Computed values

## Ga₂GeHf (space group #139)
DFT-r2SCAN results
formation energy: -0.3 eV per atom

## Y4NiGe8 (space group Pmm2)
DFT-r2SCAN results
formation energy: -0.7 eV per atom

## Cl₂I₂PbTl₂ (space group #8)
AM05 results
formation energy: -0.8 eV per atom

## zincblende boron phosphide
DFT-r2SCAN results
formation energy: -0.5 eV per atom
experiment: formation enthalpy -115.5 kJ/mol, or -0.5985 eV/atom (cubic, 298 K)

## Co₃Ni (space group #59)
DFT-r2SCAN results
formation energy: 0.0 eV per atom

## CuLuS₂SeSr (space group #63)
DFT-r2SCAN results
formation energy: -1.8 eV per atom

## BaCu₁₀La (space group #47)
DFT-r2SCAN results
formation energy: 0.0 eV per atom

## BaLaLuO₂ (space group #123), 1/1 SL
DFT-PBEsol results
formation energy: -2.3 eV per atom

## L12 LuPt₃ (space group #221)
DFT-r2SCAN results
formation energy: -1.1 eV per atom

## Y2RuO6 (space group P2/c)
DFT-r2SCAN results
formation energy: -2.6 eV per atom

## NbW₁₄Zr (space group #65)
DFT-r2SCAN results
formation energy: 0.0 eV per atom

## InGaF4 (space group Pnma)
DFT-r2SCAN results
formation energy: -2.6 eV per atom

## Cs2LiVCl6 (space group P-3m1)
r2SCAN+U+rVV10 results
formation energy: -2.0 eV per atom

## Ag₅In₄ (space group #139)
PET-OMAD-S (machine-learned potential) results
formation energy: 0.0 eV per atom

## NaPt (space group #187)
DFT-r2SCAN results
formation energy: -0.2 eV per atom

## Ag₅Ga₄ (space group #71)
DFT-r2SCAN results
formation energy: 0.0 eV per atom

## BaCrKO₄ (space group #62)
r2SCAN+U results
formation energy: -2.5 eV per atom

## AgAsPd₂ (space group #123)
DFT-r2SCAN results
formation energy: -0.2 eV per atom

## AuGaO₅Pd₂ (space group #6)
DFT-r2SCAN results
formation energy: -0.8 eV per atom

## Ag₂BaLa (space group #123)
DFT-r2SCAN results
formation energy: -0.2 eV per atom

## Br₆CaCe (space group #12)
r2SCAN+rVV10 results
formation energy: -1.9 eV per atom

## Na2Li3IrO6 (space group C2/m)
DFT-r2SCAN results
formation energy: -1.5 eV per atom

## Fe₂Pd₃PtRe₄ (space group #99)
DFT-r2SCAN results
remark: doubtful: it includes the strain energy of another functional's geometry
formation energy: 0.3 eV per atom

## Ga₂La₃Pd₂ (space group #57)
DFT-r2SCAN results
formation energy: -0.8 eV per atom